DFT results

DFT-r2SCAN gives Pt7In intermetallic (No. 225) a magnetization M of 0.00 μB/atom.
DFT-r2SCAN gives BaNi2Te2 (barium nickel telluride) (No. 139) a magnetization M of 0.00 μB/atom.
r²SCAN+U predicts that KCrVO6 (potassium chromium vanadium oxide) (No. 2) has a magnetization M of 0.00 μB/atom.
r²SCAN+D4 predicts that Si2H4O(OH)Cl (No. 1) has a magnetization M of 0.00 μB/atom.